First-principles data

With GW (G0W0@PBEsol), we obtain for trigonal H2CdO2 (space group P-3m1) (biaxially strained by +2% in the (0001) plane) a calculated Eg (direct) of 3.699 eV.
With r²SCAN+rVV10, we obtain for CsHgBrCl2 (space group P4/mbm) (no spin) a cell volume per atom of 31.8 Å3/atom.
With r²SCAN+rVV10, we obtain for monoclinic Y4Nb3O12(AsO4) (space group P2) a pressure coefficient of the mean refractive index of 3.07 10⁻³ per GPa, a max. stress optical coefficient (SOC) of 33.9 per TPa, a maximum acousto-optic figure of merit M2 for longitudinal waves of 2.09 10⁻¹⁵ s³/kg and a maximum Brillouin figure of merit n⁷p²/(ρv) of 100.7 10⁻⁹ m² s/kg.
Calculations on HfPtSi (space group F-43m) with PBE0@PBE yield a calculated Eg (direct) of 3.334 eV.
Calculations on tetragonal La2O2Te (lanthanum oxytelluride) (space group I4/mmm) ((001)-plane biaxial strain: +4.5%, cell clamped out of plane) with DFT (PBEsol) yield a mean NN distance of 2.664 Å, a d_min(La–first shell) of 2.409 Å and a distance from La to its farthest first-shell neighbor of 2.409 Å.
With DFT (PBE), we obtain for Fe2SeI4 (space group C2) a cell volume per atom of 44.4 Å3/atom.
With r²SCAN+rVV10, we obtain for LaPdBi (space group P-4m2) a crystallographic density Dx of 9.18 g/cm^3, an energy above the convex hull of competing phases of 47 meV atom⁻¹, a cohesive energy of 4.79 eV atom⁻¹ and a density of states at the Fermi level of 0.13 per eV per atom.
Calculations on monoclinic Ba(SCN)2 (barium thiocyanate) (space group C2/c) with r2SCAN meta-GGA yield a crystallographic density Dx of 2.78 g/cm^3, an energy above the convex hull of competing phases of 165 meV atom⁻¹ and a cohesive energy of 5.24 eV atom⁻¹.
When V2O5 (Pmmn) is measured, the formation enthalpy is -1551.3 kJ/mol (298 K). With r²SCAN+rVV10, we obtain for monoclinic V2O5 (vanadia) (space group C2/m) a formation energy from the elements of -2.49 eV atom⁻¹.
Calculations on tetragonal WTa3 (space group P4/mmm) (in the unit cell of WMo3) with DFT (PBEsol) yield a mean NN distance of 2.705 Å and an average distance from the Ta site to its 8 nearest neighbors of 2.723 Å.
Calculations on trigonal Li7Mg4Cu7Sb2 (space group P-3m1) with r2SCAN meta-GGA yield a formation energy from the elements of -0.32 eV atom⁻¹.
Measurements on Cr(OH)3 (amorphous) find a density of 2.9 g/cm³. Calculations on Cr(OH)3 (space group P1) with r²SCAN+rVV10 yield a crystallographic density Dx of 3.14 g/cm^3, an energy above the convex hull of competing phases of 21 meV atom⁻¹ and a cohesive energy of 4.33 eV atom⁻¹.
With r2SCAN meta-GGA, we obtain for Th3Cu4Sn2 (space group P-3m1) a crystallographic density Dx of 9.86 g/cm^3, a cohesive energy of 4.80 eV atom⁻¹ and a density of states at the Fermi level of 0.72 per eV per atom.
Calculations on monoclinic MnCrCl6 (space group C2) with r²SCAN+U yield a maximum local magnetic moment of 3.81 μB, a Js of 0.00 T and a FM stabilisation energy against the most favourable competing order of -2 meV per magnetic atom.
With r2SCAN meta-GGA, we obtain for TiRuAs (space group P-62m) a crystallographic density Dx of 8.31 g/cm^3, a cohesive energy of 5.39 eV atom⁻¹ and a density of states at the Fermi level of 0.95 per eV per atom.
Calculations on TiNbC2 (space group P4/mmm) with r2SCAN meta-GGA yield a formation energy from the elements of -0.90 eV atom⁻¹.
With DFT (PBEsol), we obtain for trigonal CaAl2Si2 (space group P-3m1) a room-temperature resistivity of 37.3 micro-ohm cm.
Calculations on the calcium impurity in a 400-nanometer Ga14In22N36 film doped to a level of 1 × 10¹⁷ per cubic centimeter with VASP (PBE+U) yield a defect energy level relative to the valence band maximum of 0.4379 eV, a log10 of the trap-assisted (SRH) recombination lifetime of -8.84 s, a VOC of 0.890 V and a log10 of the dark current density of -15.2 A/cm².
Calculations on tetragonal MgCu4Zn8 (space group I4/mmm) with a learned potential, Reuss's bound at 300 K, on a structure that the potential relaxed and DFT didn't yield a bulk modulus in the Reuss approximation at room temperature computed with a machine-learned force field of 87.3 GPa.
With r²SCAN with spin-orbit coupling, we obtain for Sr3BiBr3 (space group Pm-3m) an energy separation between the valence-band maximum and the split-off band in r2SCAN of 1.645 eV, a r2SCAN spin splitting at the valence band maximum of 0.000 meV, a r2SCAN Rashba coefficient αR at the valence band maximum of 0.00 eV Å, a CBM spin splitting (r2SCAN) of 0.000 meV and a Rashba parameter at the conduction band minimum (r2SCAN) of 0.00 eV Å.
Experimentally, unstrained Ti (P63/mmc) has an electron–phonon coupling constant of 0.38 (empirical, from tunnelling, Tc and specific heat). Calculations on hexagonal Ti (titanium) (space group P6/mmm) (+0.5% [1-100] uniaxial strain) with DFT (PBEsol) yield a total EPC strength λ of 0.474 and an electronic MFP λe (T = 300 K) of 3.207 nm.
Calculations on a neutral Se vacancy (6-fold site) in a sheet of Sc2Se2Te (relative to the pure elements, supercell of 35 atoms) with DFT (PBE) yield a formation enthalpy of 3.88 eV.
Calculations on TlPrHgTe3 (space group P63mc) with HSE06 hybrid DFT (remark: 4f levels left out) yield a calculated E_gap of 1.08 eV.
With rVV10, we obtain for a 2D sheet of monoclinic ordered GeS0.5Se0.5 (space group P21/m) (2-layer) an energy of cleavage of 0.51 J/m2.